First-principles data

We ran r²SCAN with HSE06 band edges on a Ca$_\text{i}$ center in orthorhombic SnCa$_2$ (in the growth that favours it most) (remark: further charges may be stable) and found that its charge-state +2 formation energy (E$_F$ at the VB maximum) is 1.71 eV, its charge-state +1 formation energy (E$_F$ at the VB maximum) is 2.07 eV and its charge-state 0 formation energy (E$_F$ at the VB maximum) is 2.46 eV.
We ran r²SCAN with HSE06 band edges on F on O's site in Lu6WO12 (R-3) (site 18f at 0.03 0.22 0.4, in the growth that favours it most) and found that its charge-state +1 formation energy (E$_F$ at the VB maximum) is -2.80 eV and its charge-state 0 formation energy (E$_F$ at the VB maximum) is 0.71 eV.
We ran r²SCAN with HSE06 band edges on F on O's site in Ba4Zr3O10 (I4/mmm) (site 4e at 0 0 0.21, in the growth that favours it most) (remark: further charges may be stable) and found that its charge-state +1 formation energy (E$_F$ at the VB maximum) is -3.66 eV and its charge-state 0 formation energy (E$_F$ at the VB maximum) is 1.02 eV.
We ran r²SCAN with HSE06 band edges on an O$_\text{Sb}$ center in half-Heusler RhZrSb (in the growth that favours it most) (remark: further charges may be stable) and found that its charge-state +1 formation energy (E$_F$ at the VB maximum) is 5.70 eV, its charge-state 0 formation energy (E$_F$ at the VB maximum) is 5.42 eV, its charge-state -1 formation energy (E$_F$ at the VB maximum) is 6.14 eV, its charge-state -2 formation energy (E$_F$ at the VB maximum) is 7.08 eV and its charge-state -3 formation energy (E$_F$ at the VB maximum) is 8.27 eV.
When a Ta$_\text{Na}$ center in TaBa$_3$NaO$_6$ (R$\bar{3}$c, No. 167) (in the growth that favours it most) is calculated with r²SCAN with HSE06 band edges (remark: further charges may be stable), the charge-state +3 formation energy (E$_F$ at the VB maximum) is -8.85 eV, the charge-state +2 formation energy (E$_F$ at the VB maximum) is -5.33 eV and the charge-state 0 formation energy (E$_F$ at the VB maximum) is 2.71 eV.
When Cl on S's site in NaLuS2 (R-3m) (in the growth that favours it most) is calculated with r²SCAN with HSE06 band edges (remark: further charges may be stable), the charge-state +1 formation energy (E$_F$ at the VB maximum) is -2.31 eV and the charge-state 0 formation energy (E$_F$ at the VB maximum) is 0.92 eV.
We ran r²SCAN+rVV10 with HSE06 band edges on a F$_\text{Se}$ center in ordered Mg$_{0.4}$Cd$_{0.6}$Se (I$\bar{4}$m2, No. 119) (site 4f at 0 0.5 0.65, in the growth that favours it most) (remark: further charges may be stable) and found that its charge-state +1 formation energy (E$_F$ at the VB maximum) is -0.01 eV and its charge-state -1 formation energy (E$_F$ at the VB maximum) is 3.70 eV.
When Ba on Rb's site in RbDyO2 (R-3m) (in the growth that favours it most) is calculated with r²SCAN with HSE06 band edges (remark: further charges may be stable), the charge-state +1 formation energy (E$_F$ at the VB maximum) is -2.70 eV.